As measured, ZrF4 (phase not stated) has a refractive index of 1.59 (monoclinic).
Task: estimate the r²SCAN+rVV10 shifted to the HSE06 gap result for orthorhombic ZrF4 (Ccce).
Answer: RI (long-wavelength limit) 1.61, high-frequency relative permittivity 2.59, RI at 589 nm 1.62, birefringence in the long-wavelength limit 0.091, birefringence at 589 nm 0.094 and Abbe's number 76

Task: estimate the r²SCAN shifted to the HSE06 gap result for TlBiW2O8 (C2/c).
Answer: RI (long-wavelength limit) 2.33, high-frequency relative permittivity 5.43, RI at 589 nm 2.42, birefringence in the long-wavelength limit 0.090, birefringence at 589 nm 0.103 and Abbe's number 20

Q: What does r²SCAN shifted to the HSE06 gap+SOC give for monoclinic Bi2LaNa3S6 (C2/m)?
A: The RI (long-wavelength limit) is 2.71, the high-frequency relative permittivity is 7.35, the RI at 589 nm is 3.10, the birefringence in the long-wavelength limit is 0.214, the birefringence at 589 nm is 0.346 and the energy at which direct absorption first reaches 1 per micrometre is 2.47 eV.

Q: What does r²SCAN+rVV10 shifted to the HSE06 gap give for orthorhombic Na7O2I3 (Cmmm)?
A: The RI (long-wavelength limit) is 1.79, the high-frequency relative permittivity is 3.20, the RI at 589 nm is 1.84, the birefringence in the long-wavelength limit is 0.010, the birefringence at 589 nm is 0.010 and the Abbe's number is 21.